Sc4Ru7Ge6 [Im-3m] was studied in r2SCAN, where its convex hull distance ΔE_hull equals 12 meV atom⁻¹, its cohesive energy of the solid equals 5.56 eV per atom, its density of states at the Fermi level equals 0.67 per eV per atom, its bare Sommerfeld coefficient equals 26.7 mJ/(mol K²) and its density equals 8.24 g/cm³.

Sc4Ni2Pt [R-3m] was studied in r2SCAN, where its convex hull distance ΔE_hull equals 82 meV atom⁻¹, its cohesive energy of the solid equals 5.08 eV per atom, its density of states at the Fermi level equals 0.63 per eV per atom, its bare Sommerfeld coefficient equals 10.50 mJ/(mol K²), its density equals 6.50 g/cm³ and its formation energy with SOC equals -0.631 eV per atom.

LiBa2AlGe2 [Ibam] was studied in r2SCAN, where its convex hull distance ΔE_hull equals 0.0 meV atom⁻¹, its cohesive energy of the solid equals 3.46 eV per atom, its density of states at the Fermi level equals 0.07 per eV per atom, its bare Sommerfeld coefficient equals 1.02 mJ/(mol K²) and its density equals 4.64 g/cm³.

Within r2SCAN, Sr6Ag2S [P21/c] is found to have a convex hull distance ΔE_hull of 59 meV atom⁻¹, a cohesive energy of the solid of 2.78 eV per atom, a density of states at the Fermi level of 0.72 per eV per atom, a bare Sommerfeld coefficient of 15.30 mJ/(mol K²) and a density of 3.66 g/cm³.

La6PTe5 [C2/m] was studied in r²SCAN+rVV10, where its convex hull distance ΔE_hull equals 0.0 meV atom⁻¹, its cohesive energy of the solid equals 5.32 eV per atom, its density of states at the Fermi level equals 0.54 per eV per atom, its bare Sommerfeld coefficient equals 15.1 mJ/(mol K²), its density equals 6.35 g/cm³ and its formation energy with SOC equals -1.866 eV per atom.

Sc5Co4In [P4/mmm] was studied in r2SCAN, where its convex hull distance ΔE_hull equals 4 meV atom⁻¹, its cohesive energy of the solid equals 4.51 eV per atom, its density of states at the Fermi level equals 0.34 per eV per atom, its bare Sommerfeld coefficient equals 7.9 mJ/(mol K²) and its density equals 5.62 g/cm³.

VNi2B4 [Immm] was studied in r2SCAN, where its convex hull distance ΔE_hull equals 0.0 meV atom⁻¹, its cohesive energy of the solid equals 6.01 eV per atom, its density of states at the Fermi level equals 0.50 per eV per atom, its bare Sommerfeld coefficient equals 8.26 mJ/(mol K²) and its density equals 6.38 g/cm³.

Within r2SCAN, Sr2Pt4ZnSn3 [P-4m2] is found to have a convex hull distance ΔE_hull of 20 meV atom⁻¹, a cohesive energy of the solid of 4.58 eV per atom, a density of states at the Fermi level of 0.48 per eV per atom, a bare Sommerfeld coefficient of 11.3 mJ/(mol K²), a density of 10.18 g/cm³ and a formation energy with SOC of -0.790 eV per atom.

Within r2SCAN, Mo4Fe3 [P6/mmm] is found to have a convex hull distance ΔE_hull of 137 meV atom⁻¹, a cohesive energy of the solid of 5.08 eV per atom, a density of states at the Fermi level of 0.95 per eV per atom, a bare Sommerfeld coefficient of 15.68 mJ/(mol K²) and a density of 9.50 g/cm³.

Within r2SCAN, RbLi4Ag3F12 [Im-3] is found to have a convex hull distance ΔE_hull of 11 meV atom⁻¹, a cohesive energy of the solid of 3.54 eV per atom, a density of states at the Fermi level of 0.76 per eV per atom, a bare Sommerfeld coefficient of 36.0 mJ/(mol K²) and a density of 4.79 g/cm³.

Sr3Ta4O12 [Im-3] was studied in r2SCAN, where its convex hull distance ΔE_hull equals 26 meV atom⁻¹, its cohesive energy of the solid equals 6.98 eV per atom, its density of states at the Fermi level equals 0.18 per eV per atom, its bare Sommerfeld coefficient equals 8.2 mJ/(mol K²), its density equals 7.68 g/cm³ and its formation energy with SOC equals -3.223 eV per atom.

Ti2WSi2 [P4/mbm] was studied in r2SCAN, where its convex hull distance ΔE_hull equals 0.0 meV atom⁻¹, its cohesive energy of the solid equals 6.03 eV per atom, its density of states at the Fermi level equals 0.31 per eV per atom, its bare Sommerfeld coefficient equals 3.65 mJ/(mol K²), its density equals 7.60 g/cm³ and its formation energy with SOC equals -0.693 eV per atom.

Within r2SCAN, Ta2V4C3S3 [C2/c] is found to have a convex hull distance ΔE_hull of 128 meV atom⁻¹, a cohesive energy of the solid of 6.39 eV per atom, a density of states at the Fermi level of 0.51 per eV per atom, a bare Sommerfeld coefficient of 14.5 mJ/(mol K²), a density of 7.81 g/cm³ and a formation energy with SOC of -0.860 eV per atom.

Pd2Ag2Al [I4/mmm] was studied in r2SCAN, where its convex hull distance ΔE_hull equals 0.0 meV atom⁻¹, its cohesive energy of the solid equals 4.00 eV per atom, its density of states at the Fermi level equals 0.23 per eV per atom, its bare Sommerfeld coefficient equals 2.75 mJ/(mol K²) and its density equals 9.76 g/cm³.

Within r2SCAN, Ba2GaAl4Si3 [P-4m2] is found to have a convex hull distance ΔE_hull of 90 meV atom⁻¹, a cohesive energy of the solid of 3.83 eV per atom, a density of states at the Fermi level of 0.32 per eV per atom, a bare Sommerfeld coefficient of 7.6 mJ/(mol K²) and a density of 4.02 g/cm³.

Within r2SCAN, La3NiAl3Si2 [P-62m] is found to have a convex hull distance ΔE_hull of 85 meV atom⁻¹, a cohesive energy of the solid of 4.69 eV per atom, a density of states at the Fermi level of 0.46 per eV per atom, a bare Sommerfeld coefficient of 9.72 mJ/(mol K²) and a density of 5.19 g/cm³.

BaIn2Ga2 [I4/mmm] was studied in r2SCAN, where its convex hull distance ΔE_hull equals 1 meV atom⁻¹, its cohesive energy of the solid equals 3.01 eV per atom, its density of states at the Fermi level equals 0.19 per eV per atom, its bare Sommerfeld coefficient equals 2.20 mJ/(mol K²) and its density equals 6.49 g/cm³.

Within r2SCAN, La2Ni5Si4 [Fmmm] is found to have a convex hull distance ΔE_hull of 85 meV atom⁻¹, a cohesive energy of the solid of 5.18 eV per atom, a density of states at the Fermi level of 0.70 per eV per atom, a bare Sommerfeld coefficient of 18.3 mJ/(mol K²) and a density of 6.50 g/cm³.

Within r2SCAN, Sr3RhZn [Pmmn] is found to have a convex hull distance ΔE_hull of 80 meV atom⁻¹, a cohesive energy of the solid of 2.68 eV per atom, a density of states at the Fermi level of 0.60 per eV per atom, a bare Sommerfeld coefficient of 7.05 mJ/(mol K²) and a density of 4.34 g/cm³.

YTi2Ga2 [I4/mmm] was studied in r2SCAN, where its convex hull distance ΔE_hull equals 63 meV atom⁻¹, its cohesive energy of the solid equals 4.35 eV per atom, its density of states at the Fermi level equals 0.76 per eV per atom, its bare Sommerfeld coefficient equals 9.00 mJ/(mol K²) and its density equals 5.47 g/cm³.

Sc6GaTe2 [P-62m] was studied in r2SCAN, where its convex hull distance ΔE_hull equals 12 meV atom⁻¹, its cohesive energy of the solid equals 4.31 eV per atom, its density of states at the Fermi level equals 0.41 per eV per atom, its bare Sommerfeld coefficient equals 8.64 mJ/(mol K²), its density equals 4.87 g/cm³ and its formation energy with SOC equals -0.802 eV per atom.

Within r2SCAN, LaGdZn6Si3 [P-6] is found to have a convex hull distance ΔE_hull of 3 meV atom⁻¹, a cohesive energy of the solid of 3.25 eV per atom, a density of states at the Fermi level of 0.12 per eV per atom, a bare Sommerfeld coefficient of 3.2 mJ/(mol K²) and a density of 6.50 g/cm³.

Within r2SCAN, TaNi2P2 [P-3m1] is found to have a convex hull distance ΔE_hull of 38 meV atom⁻¹, a cohesive energy of the solid of 5.49 eV per atom, a density of states at the Fermi level of 0.50 per eV per atom, a bare Sommerfeld coefficient of 5.95 mJ/(mol K²), a density of 8.93 g/cm³ and a formation energy with SOC of -0.682 eV per atom.

Within r2SCAN, Y3Pd2Al4 [C2/m] is found to have a convex hull distance ΔE_hull of 65 meV atom⁻¹, a cohesive energy of the solid of 4.63 eV per atom, a density of states at the Fermi level of 0.36 per eV per atom, a bare Sommerfeld coefficient of 7.65 mJ/(mol K²) and a density of 5.22 g/cm³.